DFT results

When Ni$_{3}$Co (space group P$\bar{6}$m2) (+1.5% equibiaxial strain in (0001)) is calculated with PBEsol+DMFT, the maximum dynamically screened moment of a d shell in the paramagnetic state is 1.075 μ_B, the highest instantaneous on-site magnetic moment of the d electrons is 1.708 μ_B and the quasiparticle mass renormalization is 2.450. We ran PBEsol+DMFT on FeSbO$_{4}$ (space group I4$_{1}$md) (+1.2% equibiaxial strain in (001)) and found that its maximum dynamically screened moment of a d shell in the paramagnetic state is 4.714 μ_B and its highest instantaneous on-site magnetic moment of the d electrons is 4.740 μ_B. When NiRh$_{2}$Cs$_{2}$S$_{4}$ (space group Cm) is calculated with PBEsol+DMFT, the maximum dynamically screened moment of a d shell in the paramagnetic state is 0.265 μ_B and the highest instantaneous on-site magnetic moment of the d electrons is 1.236 μ_B. We ran PBEsol+DMFT on AlFe$_{2}$Ti$_{3}$ (space group P4/mmm) and found that its maximum dynamically screened moment of a d shell in the paramagnetic state is 0.285 μ_B and its highest instantaneous on-site magnetic moment of the d electrons is 1.700 μ_B. When CuZnGa$_{2}$In$_{2}$O$_{8}$ (space group Pm) (-1% uniaxial deformation along [010]) is calculated with PBEsol+DMFT, the maximum dynamically screened moment of a d shell in the paramagnetic state is 0.928 μ_B and the highest instantaneous on-site magnetic moment of the d electrons is 0.967 μ_B. We ran PBEsol+DMFT on VNbBr$_{6}$ (space group P$\bar{3}$1m) (using the NbVI$_{6}$ cell parameters) and found that its maximum dynamically screened moment of a d shell in the paramagnetic state is 2.891 μ_B and its highest instantaneous on-site magnetic moment of the d electrons is 3.032 μ_B. We ran PBEsol+DMFT on Cu$_{2}$AgO$_{4}$ (space group P2/m) and found that its maximum dynamically screened moment of a d shell in the paramagnetic state is 0.186 μ_B, its highest instantaneous on-site magnetic moment of the d electrons is 0.836 μ_B and its quasiparticle mass renormalization is 1.431. When Pt substituting for Al in MnAl (space group P4/mmm) (1 in 16) is calculated with PBEsol+DMFT, the maximum dynamically screened moment of a d shell in the paramagnetic state is 2.477 μ_B and the highest instantaneous on-site magnetic moment of the d electrons is 2.905 μ_B. When the point defect Mn$_{Al}$ in 211 MAX phase AlNb$_{2}$C (1 in every 8 substituted) is calculated with PBEsol+DMFT, the maximum dynamically screened moment of a d shell in the paramagnetic state is 3.640 μ_B and the highest instantaneous on-site magnetic moment of the d electrons is 3.789 μ_B. When HgTiMg$_{2}$ (space group P4/mmm) is calculated with PBEsol+DMFT, the maximum dynamically screened moment of a d shell in the paramagnetic state is 1.065 μ_B, the highest instantaneous on-site magnetic moment of the d electrons is 2.064 μ_B and the quasiparticle mass renormalization is 1.948. We ran PBEsol+DMFT on AgRuCa$_{2}$O$_{6}$ (space group R3) and found that its maximum dynamically screened moment of a d shell in the paramagnetic state is 0.873 μ_B, its highest instantaneous on-site magnetic moment of the d electrons is 1.872 μ_B and its quasiparticle mass renormalization is 1.742. We ran PBEsol+DMFT on the point defect Va$_{Ti}^{0}$ in TiP$_{2}$S$_{6}$ (space group R3) (36 atoms/cell) and found that its maximum dynamically screened moment of a d shell in the paramagnetic state is 0.000 μ_B and its highest instantaneous on-site magnetic moment of the d electrons is 1.451 μ_B. When RhTlSe$_{2}$ (space group R$\bar{3}$m) is calculated with PBEsol+DMFT, the maximum dynamically screened moment of a d shell in the paramagnetic state is 0.068 μ_B, the highest instantaneous on-site magnetic moment of the d electrons is 1.176 μ_B and the quasiparticle mass renormalization is 1.054. When Co4Pt (space group Immm) (on the lattice of Co4Ni) is calculated with PBEsol+DMFT, the maximum dynamically screened moment of a d shell in the paramagnetic state is 0.650 μ_B, the highest instantaneous on-site magnetic moment of the d electrons is 1.581 μ_B and the quasiparticle mass renormalization is 1.943. We ran PBEsol+DMFT on MnBeTe$_{2}$ (space group I$\bar{4}$2d) (using the BeZnTe$_{2}$ cell parameters) and found that its maximum dynamically screened moment of a d shell in the paramagnetic state is 4.795 μ_B and its highest instantaneous on-site magnetic moment of the d electrons is 4.817 μ_B.